First-principles data

Q: What does r2SCAN+rVV10 give for monoclinic K2TlCeS4 (space group #10)?
A: The energy above hull is 56 meV/atom, the cohesive energy is 4.03 eV/atom, the states at Fermi level is 0.75 per eV per atom, the unenhanced Sommerfeld coefficient is 14.08 mJ/(mol K²), the density is 4.30 g/cm³ and the formation energy with spin-orbit coupling is -1.414 eV/atom.

Task: estimate the r²SCAN result for tetragonal ScHf2ZnN (space group #123).
Answer: energy above hull 107 meV/atom, cohesive energy 5.52 eV/atom, states at Fermi level 0.41 per eV per atom, unenhanced Sommerfeld coefficient 4.85 mJ/(mol K²), density 9.62 g/cm³ and formation energy with spin-orbit coupling -0.915 eV/atom

Task: estimate the r²SCAN result for Ta2Cr (space group I4/mmm).
Answer: energy above hull 67 meV/atom, cohesive energy 6.41 eV/atom, states at Fermi level 0.87 per eV per atom, unenhanced Sommerfeld coefficient 6.12 mJ/(mol K²), density 14.44 g/cm³ and formation energy with spin-orbit coupling 0.051 eV/atom

Q: What does r²SCAN give for orthorhombic Zr3Ni6Ge5 (space group #59)?
A: The energy above hull is 17 meV/atom, the cohesive energy is 5.23 eV/atom, the states at Fermi level is 0.44 per eV per atom, the unenhanced Sommerfeld coefficient is 14.7 mJ/(mol K²) and the density is 8.17 g/cm³.

Task: estimate the r²SCAN result for orthorhombic LaIr2Zn5 (space group #71).
Answer: energy above hull 72 meV/atom, cohesive energy 3.58 eV/atom, states at Fermi level 0.33 per eV per atom, unenhanced Sommerfeld coefficient 6.32 mJ/(mol K²), density 9.85 g/cm³ and formation energy with spin-orbit coupling -0.382 eV/atom

Q: What does r²SCAN give for orthorhombic AuGa (space group #62)?
A: The energy above hull is 0.0 meV/atom, the cohesive energy is 3.35 eV/atom, the states at Fermi level is 0.24 per eV per atom, the unenhanced Sommerfeld coefficient is 1.14 mJ/(mol K²), the density is 12.48 g/cm³ and the formation energy with spin-orbit coupling is -0.237 eV/atom.

Task: estimate the r²SCAN result for orthorhombic Cu5Zn (space group #65).
Answer: energy above hull 3 meV/atom, cohesive energy 3.54 eV/atom, states at Fermi level 0.28 per eV per atom, unenhanced Sommerfeld coefficient 4.02 mJ/(mol K²) and density 9.02 g/cm³

Q: What does r²SCAN give for monoclinic RuRh2Ge4 (space group #12)?
A: The energy above hull is 116 meV/atom, the cohesive energy is 5.01 eV/atom, the states at Fermi level is 0.41 per eV per atom, the unenhanced Sommerfeld coefficient is 6.79 mJ/(mol K²) and the density is 8.40 g/cm³.

Task: estimate the r²SCAN result for Sr2NiGe3 (space group Pmm2).
Answer: energy above hull 22 meV/atom, cohesive energy 3.91 eV/atom, states at Fermi level 0.39 per eV per atom, unenhanced Sommerfeld coefficient 5.52 mJ/(mol K²) and density 5.30 g/cm³

Task: estimate the r²SCAN result for Sc3Ni4Ge2Si2 (space group Immm).
Answer: energy above hull 0.0 meV/atom, cohesive energy 5.20 eV/atom, states at Fermi level 0.41 per eV per atom, unenhanced Sommerfeld coefficient 10.7 mJ/(mol K²) and density 5.97 g/cm³

Q: What does r2SCAN+rVV10 give for cubic CaRh4Bi12 (space group #204)?
A: The energy above hull is 12 meV/atom, the cohesive energy is 3.56 eV/atom, the states at Fermi level is 0.40 per eV per atom, the unenhanced Sommerfeld coefficient is 16.1 mJ/(mol K²), the density is 10.7 g/cm³ and the formation energy with spin-orbit coupling is -0.208 eV/atom.

Q: What does r²SCAN give for Pd2Pt5B2 (space group P-1)?
A: The energy above hull is 25 meV/atom, the cohesive energy is 5.65 eV/atom, the states at Fermi level is 0.54 per eV per atom, the unenhanced Sommerfeld coefficient is 11.43 mJ/(mol K²), the density is 15.77 g/cm³ and the formation energy with spin-orbit coupling is -0.181 eV/atom.